DFT results

formula & symmetry & case & functional & median mean free path of heat-carrying phonons [nm] & median phonon group velocity (heat-carrying modes) [km/s] & thermal-conductivity-weighted median phonon lifetime [ps] \\
\hline
Y$_{3}$ONSe$_{2}$ & C2/m & at T = 300 K & DFT (r2SCAN) & 26 & 2.4 & 10 \\
MgPt$_{3}$O$_{6}$ & Cmmm & at T = 600 K & DFT (r2SCAN) & 43 & 3.0 & 13 \\
BaGa$_{2}$O$_{4}$ & Cc & at T = 600 K & DFT (r2SCAN) & 11 & 2.2 & 5.0 \\
AcBr$_{3}$ & P6$_{3}$/m & at T = 600 K & r²SCAN+rVV10 & 8.6 & 1.5 & 4.7 \\